Simulation summary

Fe3(O2)4(PO4)2 [P-1] / r²SCAN+U+rVV10 / second-order elastic constant C11 62.9 GPa / second-order elastic constant C12 27.9 GPa / second-order elastic constant C13 11.8 GPa / second-order elastic constant C22 66.7 GPa / second-order elastic constant C23 11.3 GPa / second-order elastic constant C33 19.4 GPa
C10H12S4 [P-1] / r²SCAN+rVV10 / second-order elastic constant C11 36.3 GPa / second-order elastic constant C12 5.9 GPa / second-order elastic constant C13 13.6 GPa / second-order elastic constant C22 26.0 GPa / second-order elastic constant C23 4.5 GPa / second-order elastic constant C33 19.8 GPa
ScVFe [Imma] / DFT (r2SCAN) / second-order elastic constant C44 59.1 GPa / second-order elastic constant C55 55.8 GPa / second-order elastic constant C66 42.8 GPa
HfW2Mn9 [R-3m] / DFT (r2SCAN) / second-order elastic constant C11 228 GPa / second-order elastic constant C12 40.2 GPa / second-order elastic constant C13 41.0 GPa / second-order elastic constant C33 236 GPa / second-order elastic constant C44 85.2 GPa / second-order elastic constant C14 1.7 GPa
Ca2AgBiS4 [Fmm2] / DFT (r2SCAN) / second-order elastic constant C11 101 GPa / second-order elastic constant C12 27.0 GPa / second-order elastic constant C13 38.8 GPa / second-order elastic constant C22 105 GPa / second-order elastic constant C23 25.1 GPa / second-order elastic constant C33 91.4 GPa
Sc5InSi2 [I4/mcm] / DFT (r2SCAN) / second-order elastic constant C11 162 GPa / second-order elastic constant C12 28.6 GPa / second-order elastic constant C13 54.0 GPa / second-order elastic constant C33 116 GPa / second-order elastic constant C44 62.4 GPa / second-order elastic constant C66 51.1 GPa
Ba2NiPtO6 [Fm-3m] / r²SCAN+U / second-order elastic constant C11 217 GPa / second-order elastic constant C12 101 GPa / second-order elastic constant C44 81.0 GPa
La2Ni2Ag3 [C2/m] / DFT (r2SCAN) / second-order elastic constant C46 2.0 GPa
GaTe [C2/m] / r²SCAN+rVV10 / second-order elastic constant C11 52.5 GPa / second-order elastic constant C12 10.4 GPa / second-order elastic constant C13 18.4 GPa / second-order elastic constant C22 68.6 GPa / second-order elastic constant C23 6.5 GPa / second-order elastic constant C33 15.9 GPa
CsTi(C2O4)2·5H2O [P21/m] / r²SCAN+U+rVV10 / second-order elastic constant C44 19.6 GPa / second-order elastic constant C55 16.2 GPa / second-order elastic constant C66 11.5 GPa / second-order elastic constant C15 -2.1 GPa / second-order elastic constant C25 -7.8 GPa / second-order elastic constant C35 -12.0 GPa
CaCuAuSi2 [I-4m2] / DFT (r2SCAN) / second-order elastic constant C11 178 GPa / second-order elastic constant C12 40.5 GPa / second-order elastic constant C13 77.2 GPa / second-order elastic constant C33 196 GPa / second-order elastic constant C44 56.7 GPa / second-order elastic constant C66 32.7 GPa
LaY2Pt2AgIn3 [Amm2] / DFT (r2SCAN) / second-order elastic constant C11 115 GPa / second-order elastic constant C12 79.0 GPa / second-order elastic constant C13 74.8 GPa / second-order elastic constant C22 141 GPa / second-order elastic constant C23 60.5 GPa / second-order elastic constant C33 146 GPa
Cs2ZnH4 [Pnma] / DFT (r2SCAN) / second-order elastic constant C44 10.2 GPa / second-order elastic constant C55 10.2 GPa / second-order elastic constant C66 9.6 GPa
C15H10CsNO4 [P21] / r²SCAN+rVV10 / second-order elastic constant C11 26.5 GPa / second-order elastic constant C12 10.9 GPa / second-order elastic constant C13 13.5 GPa / second-order elastic constant C22 18.5 GPa / second-order elastic constant C23 9.3 GPa / second-order elastic constant C33 46.6 GPa
C8H18N10S2 [P-1] / r²SCAN+rVV10 / second-order elastic constant C24 1.0 GPa / second-order elastic constant C25 7.0 GPa / second-order elastic constant C26 1.7 GPa / second-order elastic constant C34 0.1 GPa / second-order elastic constant C35 1.4 GPa / second-order elastic constant C36 0.4 GPa
TiV4Al [Cmmm] / DFT (r2SCAN) / second-order elastic constant C11 245 GPa / second-order elastic constant C12 89.1 GPa / second-order elastic constant C13 59.7 GPa / second-order elastic constant C22 171 GPa / second-order elastic constant C23 96.6 GPa / second-order elastic constant C33 243 GPa
ordered AlAs0.5P0.5 [I-42d] / DFT (r2SCAN) / second-order elastic constant C11 127 GPa / second-order elastic constant C12 61.0 GPa / second-order elastic constant C13 61.2 GPa / second-order elastic constant C33 127 GPa / second-order elastic constant C44 62.4 GPa / second-order elastic constant C66 62.3 GPa
W5Mo4Cr [P4/mmm] / DFT (r2SCAN) / second-order elastic constant C11 525 GPa / second-order elastic constant C12 182 GPa / second-order elastic constant C13 182 GPa / second-order elastic constant C33 529 GPa / second-order elastic constant C44 121 GPa / second-order elastic constant C66 125 GPa
RuB4 [Pmmn] / DFT (r2SCAN) / second-order elastic constant C44 341 GPa / second-order elastic constant C55 125 GPa / second-order elastic constant C66 175 GPa
Tl6Si2O7 [P-3] / DFT (r2SCAN) / second-order elastic constant C15 -0.6 GPa
Na10SrSn12 [I-43m] / DFT (r2SCAN) / second-order elastic constant C11 34.2 GPa / second-order elastic constant C12 17.8 GPa / second-order elastic constant C44 16.3 GPa
AlSnTaO6 [P-31c] / DFT (r2SCAN) / second-order elastic constant C11 407 GPa / second-order elastic constant C12 156 GPa / second-order elastic constant C13 147 GPa / second-order elastic constant C33 302 GPa / second-order elastic constant C44 129 GPa / second-order elastic constant C15 4.4 GPa
Ca3Ga3Sn2O12 [Ia-3d] / DFT (r2SCAN) / second-order elastic constant C11 208 GPa / second-order elastic constant C12 89.7 GPa / second-order elastic constant C44 45.6 GPa
DyPdTl [P-62m] / DFT (r2SCAN) / second-order elastic constant C11 140 GPa / second-order elastic constant C12 84.6 GPa / second-order elastic constant C13 75.7 GPa / second-order elastic constant C33 108 GPa / second-order elastic constant C44 35.9 GPa